Calculated properties

Mn3Cd2O8 in C2/m, #12 | Boltzmann equation in r2SCAN+U (remark: without scattering by spins) | r2SCAN+U anisotropy ratio (max/min) of the lattice thermal conductivity at room temperature 1.51 | r2SCAN+U phonon thermal conductivity at room temperature in the direction of poorest heat conduction 8.29 W/m-K | directionally averaged κ_L at room temperature (BTE, r2SCAN+U) 10.38 W/m-K